[r2SCAN] NaCdGe (Imm2, no. 44): Re(ε) at 633 nm = 16, imaginary part of the relative permittivity at 633 nm = 14
[r2SCAN] CaNi12B6 (R-3m, no. 166): Re(ε) at 633 nm = -6.0, imaginary part of the relative permittivity at 633 nm = 19
[r2SCAN] Mg4Ni3Pd (R-3m, no. 166): Re(ε) at 633 nm = -7.7, imaginary part of the relative permittivity at 633 nm = 12
[r2SCAN] Sc3Ni2Rh (P4/mmm, no. 123): Re(ε) at 633 nm = -2.9, imaginary part of the relative permittivity at 633 nm = 7.6
[r2SCAN] La2Au3Al6 (P-62m): Re(ε) at 633 nm = 6.0, imaginary part of the relative permittivity at 633 nm = 16
[r2SCAN] La2Pd4CuSi3 (P-4m2, no. 115): Re(ε) at 633 nm = -2.3, imaginary part of the relative permittivity at 633 nm = 11
[r2SCAN] Sr2CuAu3Al4 (P-4m2, no. 115): Re(ε) at 633 nm = -10, imaginary part of the relative permittivity at 633 nm = 15
[r2SCAN] MgTa2Rh3 (P4/mmm, no. 123): Re(ε) at 633 nm = -0.47, imaginary part of the relative permittivity at 633 nm = 23